Formula  Space group  Method  Result
YCuZn2  Cmcm  r²SCAN  EFG Vzz (Y) 3.45 ×10²¹ V/m²; asymmetry parameter of the electric field gradient at Y 0.77; EFG Vzz (Cu) 5.14 ×10²¹ V/m²; asymmetry parameter of the electric field gradient at Cu 0.19; magnitude of the Cu quadrupole coupling constant 27.3 MHz; frequency of the uppermost Cu NQR line 13.8 MHz
Ta3HfLaO11  C2  r²SCAN  EFG Vzz (Hf) -21.4 ×10²¹ V/m²; asymmetry parameter of the electric field gradient at Hf 0.94; magnitude of the Hf quadrupole coupling constant 1746 MHz; frequency of the uppermost Hf NQR line 338 MHz
TlNCl  Immm  r²SCAN+rVV10  EFG Vzz (Tl) -6.21 ×10²¹ V/m²; asymmetry parameter of the electric field gradient at Tl 0.42; EFG Vzz (N) -11.4 ×10²¹ V/m²; asymmetry parameter of the electric field gradient at N 0.04; magnitude of the N quadrupole coupling constant 5.65 MHz; frequency of the uppermost N NQR line 4.28 MHz
GeBr2F10  P21/c  r²SCAN+rVV10  EFG Vzz (Ge) -10.8 ×10²¹ V/m²; asymmetry parameter of the electric field gradient at Ge 0.06; magnitude of the Ge quadrupole coupling constant 51.1 MHz; frequency of the uppermost Ge NQR line 8.51 MHz; EFG Vzz (Br) -158 ×10²¹ V/m²; asymmetry parameter of the electric field gradient at Br 0.14
BiCaRbCl6  P-31c  r²SCAN+rVV10  EFG Vzz (Cl) 8.17 ×10²¹ V/m²; asymmetry parameter of the electric field gradient at Cl 0.42; magnitude of the Cl quadrupole coupling constant 16.1 MHz; frequency of the uppermost Cl NQR line 8.31 MHz
Ti4GeTe8  R3m  r²SCAN+rVV10  EFG Vzz (Ge) -0.56 ×10²¹ V/m²; asymmetry parameter of the electric field gradient at Ge 0.00; magnitude of the Ge quadrupole coupling constant 2.64 MHz; frequency of the uppermost Ge NQR line 0.439 MHz
In2Ga7  P-31m  r²SCAN  EFG Vzz (In) -10.5 ×10²¹ V/m²; asymmetry parameter of the electric field gradient at In 0.00; magnitude of the In quadrupole coupling constant 196 MHz; frequency of the uppermost In NQR line 32.7 MHz
SnMo6S8  R-3  r²SCAN  EFG Vzz (Sn) -12.3 ×10²¹ V/m²; asymmetry parameter of the electric field gradient at Sn 0.00; EFG Vzz (Mo) -2.61 ×10²¹ V/m²; asymmetry parameter of the electric field gradient at Mo 0.98; magnitude of the Mo quadrupole coupling constant 1.39 MHz; frequency of the uppermost Mo NQR line 0.369 MHz
SrCuInP2  C2/m  r²SCAN  EFG Vzz (Sr) 3.07 ×10²¹ V/m²; asymmetry parameter of the electric field gradient at Sr 0.97; magnitude of the Sr quadrupole coupling constant 22.7 MHz; frequency of the uppermost Sr NQR line 3.47 MHz; EFG Vzz (Cu) 10.8 ×10²¹ V/m²; asymmetry parameter of the electric field gradient at Cu 0.05
Sn4CuNi  P4/mmm  r²SCAN  EFG Vzz (Ni) -0.66 ×10²¹ V/m²; asymmetry parameter of the electric field gradient at Ni 0.00; magnitude of the Ni quadrupole coupling constant 2.59 MHz; frequency of the uppermost Ni NQR line 1.30 MHz; EFG Vzz (Cu) 0.10 ×10²¹ V/m²; asymmetry parameter of the electric field gradient at Cu 0.00
Rh3NdSi2  P6/mmm  r²SCAN  EFG Vzz (Rh) 3.45 ×10²¹ V/m²; asymmetry parameter of the electric field gradient at Rh 0.25; EFG Vzz (Si) -3.58 ×10²¹ V/m²; asymmetry parameter of the electric field gradient at Si 0.00
AlNb2TiB8  P6/mmm  r²SCAN  EFG Vzz (Ti) 2.41 ×10²¹ V/m²; asymmetry parameter of the electric field gradient at Ti 0.00; magnitude of the Ti quadrupole coupling constant 14.4 MHz; frequency of the uppermost Ti NQR line 3.08 MHz; EFG Vzz (Nb) 3.65 ×10²¹ V/m²; asymmetry parameter of the electric field gradient at Nb 0.00